| Compound | Space group | Functional | Remark | Result |
|---|---|---|---|---|
| C24H16Cd2N14O6 | P-1 | r2SCAN+rVV10 | - | 24 component of the elastic stiffness tensor in Voigt notation -0.7 GPa; 25 component of the elastic stiffness tensor in Voigt notation 0.1 GPa; 26 component of the elastic stiffness tensor in Voigt notation -9.1 GPa; 34 component of the elastic stiffness tensor in Voigt notation -2.9 GPa; 35 component of the elastic stiffness tensor in Voigt notation 1.0 GPa; 36 component of the elastic stiffness tensor in Voigt notation 1.7 GPa |
| MgAuO2 | P-1, #2 | r2SCAN | - | 24 component of the elastic stiffness tensor in Voigt notation 29.5 GPa; 25 component of the elastic stiffness tensor in Voigt notation -22.7 GPa; 26 component of the elastic stiffness tensor in Voigt notation -29.8 GPa; 34 component of the elastic stiffness tensor in Voigt notation 23.3 GPa; 35 component of the elastic stiffness tensor in Voigt notation -15.0 GPa; 36 component of the elastic stiffness tensor in Voigt notation -34.1 GPa |
| CuMnGaO4 | P4122 | r2SCAN+U | - | 11 component of the elastic stiffness tensor in Voigt notation 276 GPa; 12 component of the elastic stiffness tensor in Voigt notation 110 GPa; 13 component of the elastic stiffness tensor in Voigt notation 148 GPa; 33 component of the elastic stiffness tensor in Voigt notation 239 GPa; 44 component of the elastic stiffness tensor in Voigt notation 82.3 GPa; 66 component of the elastic stiffness tensor in Voigt notation 47.8 GPa |
| SrGeSe2 | C2/c, #15 | r2SCAN+rVV10 | - | 44 component of the elastic stiffness tensor in Voigt notation 9.0 GPa; 55 component of the elastic stiffness tensor in Voigt notation 17.5 GPa; 66 component of the elastic stiffness tensor in Voigt notation 31.9 GPa; 15 component of the elastic stiffness tensor in Voigt notation 2.5 GPa; 25 component of the elastic stiffness tensor in Voigt notation -1.6 GPa; 35 component of the elastic stiffness tensor in Voigt notation 5.1 GPa |
| AlCrW2O8 | P2/c, #13 | r2SCAN+U | - | 11 component of the elastic stiffness tensor in Voigt notation 390 GPa; 12 component of the elastic stiffness tensor in Voigt notation 148 GPa; 13 component of the elastic stiffness tensor in Voigt notation 168 GPa; 22 component of the elastic stiffness tensor in Voigt notation 380 GPa; 23 component of the elastic stiffness tensor in Voigt notation 184 GPa; 33 component of the elastic stiffness tensor in Voigt notation 318 GPa |
| MgS2O6F2 | P-3, #147 | r2SCAN+rVV10 | - | 11 component of the elastic stiffness tensor in Voigt notation 61.3 GPa; 12 component of the elastic stiffness tensor in Voigt notation -2.5 GPa; 13 component of the elastic stiffness tensor in Voigt notation 15.5 GPa; 33 component of the elastic stiffness tensor in Voigt notation 28.2 GPa; 44 component of the elastic stiffness tensor in Voigt notation 17.0 GPa; 14 component of the elastic stiffness tensor in Voigt notation -6.6 GPa |
| RhSeF | P3m1, #156 | r2SCAN+rVV10 | - | 11 component of the elastic stiffness tensor in Voigt notation 170 GPa; 12 component of the elastic stiffness tensor in Voigt notation 56.8 GPa; 13 component of the elastic stiffness tensor in Voigt notation 33.0 GPa; 33 component of the elastic stiffness tensor in Voigt notation 50.5 GPa; 44 component of the elastic stiffness tensor in Voigt notation 22.7 GPa; 14 component of the elastic stiffness tensor in Voigt notation -14.6 GPa |
| Ca2Ga2Al | C2/m, #12 | r2SCAN | - | 44 component of the elastic stiffness tensor in Voigt notation 43.5 GPa; 55 component of the elastic stiffness tensor in Voigt notation 39.8 GPa; 66 component of the elastic stiffness tensor in Voigt notation 40.3 GPa; 15 component of the elastic stiffness tensor in Voigt notation -1.0 GPa; 25 component of the elastic stiffness tensor in Voigt notation 2.8 GPa; 35 component of the elastic stiffness tensor in Voigt notation -0.3 GPa |
| BaTbAgTe3 | Cmcm | r2SCAN+rVV10 | - | 11 component of the elastic stiffness tensor in Voigt notation 80.5 GPa; 12 component of the elastic stiffness tensor in Voigt notation 30.6 GPa; 13 component of the elastic stiffness tensor in Voigt notation 19.7 GPa; 22 component of the elastic stiffness tensor in Voigt notation 58.6 GPa; 23 component of the elastic stiffness tensor in Voigt notation 24.6 GPa; 33 component of the elastic stiffness tensor in Voigt notation 79.5 GPa |
| Y6AsP2S3 | C2/m, #12 | r2SCAN | - | 11 component of the elastic stiffness tensor in Voigt notation 202 GPa; 12 component of the elastic stiffness tensor in Voigt notation 32.0 GPa; 13 component of the elastic stiffness tensor in Voigt notation 35.0 GPa; 22 component of the elastic stiffness tensor in Voigt notation 171 GPa; 23 component of the elastic stiffness tensor in Voigt notation 73.9 GPa; 33 component of the elastic stiffness tensor in Voigt notation 163 GPa |
| wittichenite BiCu3S3 | - | r2SCAN | - | 11 component of the elastic stiffness tensor in Voigt notation 60.2 GPa; 12 component of the elastic stiffness tensor in Voigt notation 34.9 GPa; 13 component of the elastic stiffness tensor in Voigt notation 39.6 GPa; 22 component of the elastic stiffness tensor in Voigt notation 39.0 GPa; 23 component of the elastic stiffness tensor in Voigt notation 43.4 GPa; 33 component of the elastic stiffness tensor in Voigt notation 95.9 GPa |
| La4In | P21/c | r2SCAN | - | 46 component of the elastic stiffness tensor in Voigt notation -9.8 GPa |
| CaY4Te5 | I4/m, #87 | r2SCAN+rVV10 | - | 11 component of the elastic stiffness tensor in Voigt notation 137 GPa; 12 component of the elastic stiffness tensor in Voigt notation 34.8 GPa; 13 component of the elastic stiffness tensor in Voigt notation 15.9 GPa; 33 component of the elastic stiffness tensor in Voigt notation 159 GPa; 44 component of the elastic stiffness tensor in Voigt notation 14.1 GPa; 66 component of the elastic stiffness tensor in Voigt notation 34.5 GPa |
| Hf2Co2In | Immm, #71 | r2SCAN | - | 44 component of the elastic stiffness tensor in Voigt notation 36.0 GPa; 55 component of the elastic stiffness tensor in Voigt notation 66.4 GPa; 66 component of the elastic stiffness tensor in Voigt notation 45.2 GPa |
| V2WCr3 | Cmmm | r2SCAN | - | 11 component of the elastic stiffness tensor in Voigt notation 269 GPa; 12 component of the elastic stiffness tensor in Voigt notation 156 GPa; 13 component of the elastic stiffness tensor in Voigt notation 90.7 GPa; 22 component of the elastic stiffness tensor in Voigt notation 255 GPa; 23 component of the elastic stiffness tensor in Voigt notation 85.0 GPa; 33 component of the elastic stiffness tensor in Voigt notation 336 GPa |
| Sr3Au4Sn2 | C2/m, #12 | r2SCAN | - | 44 component of the elastic stiffness tensor in Voigt notation 24.8 GPa; 55 component of the elastic stiffness tensor in Voigt notation 22.3 GPa; 66 component of the elastic stiffness tensor in Voigt notation 25.5 GPa; 15 component of the elastic stiffness tensor in Voigt notation -5.8 GPa; 25 component of the elastic stiffness tensor in Voigt notation -9.0 GPa; 35 component of the elastic stiffness tensor in Voigt notation -9.0 GPa |
| ScMgZrZn | P4mm | r2SCAN | - | 11 component of the elastic stiffness tensor in Voigt notation 110 GPa; 12 component of the elastic stiffness tensor in Voigt notation 48.3 GPa; 13 component of the elastic stiffness tensor in Voigt notation 63.2 GPa; 33 component of the elastic stiffness tensor in Voigt notation 77.4 GPa; 44 component of the elastic stiffness tensor in Voigt notation 75.2 GPa; 66 component of the elastic stiffness tensor in Voigt notation 43.1 GPa |
| V4CrIr | Cmmm, #65 | r2SCAN | - | 11 component of the elastic stiffness tensor in Voigt notation 323 GPa; 12 component of the elastic stiffness tensor in Voigt notation 88.6 GPa; 13 component of the elastic stiffness tensor in Voigt notation 150 GPa; 22 component of the elastic stiffness tensor in Voigt notation 351 GPa; 23 component of the elastic stiffness tensor in Voigt notation 100 GPa; 33 component of the elastic stiffness tensor in Voigt notation 339 GPa |
| Mg2Pd3Zn4 | C2/m, #12 | r2SCAN | - | 46 component of the elastic stiffness tensor in Voigt notation 4.6 GPa |
| Rh2Pd2SbAs | P4mm, #99 | r2SCAN | elastically unstable | 11 component of the elastic stiffness tensor in Voigt notation 209 GPa; 12 component of the elastic stiffness tensor in Voigt notation 123 GPa; 13 component of the elastic stiffness tensor in Voigt notation 118 GPa; 33 component of the elastic stiffness tensor in Voigt notation 273 GPa; 44 component of the elastic stiffness tensor in Voigt notation -3.4 GPa; 66 component of the elastic stiffness tensor in Voigt notation 71.9 GPa |
| ScPd | Pm-3m, #221 | r2SCAN | - | 11 component of the elastic stiffness tensor in Voigt notation 167 GPa; 12 component of the elastic stiffness tensor in Voigt notation 98.6 GPa; 44 component of the elastic stiffness tensor in Voigt notation 43.4 GPa |
| ZnBeTe2 | Pmn21, #31 | r2SCAN+rVV10 and r2SCAN | - | 11 component of the elastic stiffness tensor in Voigt notation 103 GPa; 12 component of the elastic stiffness tensor in Voigt notation 21.4 GPa; 13 component of the elastic stiffness tensor in Voigt notation 40.5 GPa; 22 component of the elastic stiffness tensor in Voigt notation 109 GPa; 23 component of the elastic stiffness tensor in Voigt notation 42.0 GPa; 33 component of the elastic stiffness tensor in Voigt notation 86.5 GPa |
| Ba(PF6)F | P-1, #2 | r2SCAN | - | 45 component of the elastic stiffness tensor in Voigt notation 1.7 GPa; 46 component of the elastic stiffness tensor in Voigt notation 1.9 GPa; 56 component of the elastic stiffness tensor in Voigt notation 2.2 GPa |
| Fe3Zn2 | P-1, #2 | r2SCAN | - | 24 component of the elastic stiffness tensor in Voigt notation 26.8 GPa; 25 component of the elastic stiffness tensor in Voigt notation -9.3 GPa; 26 component of the elastic stiffness tensor in Voigt notation 48.9 GPa; 34 component of the elastic stiffness tensor in Voigt notation -38.6 GPa; 35 component of the elastic stiffness tensor in Voigt notation -31.4 GPa; 36 component of the elastic stiffness tensor in Voigt notation -14.3 GPa |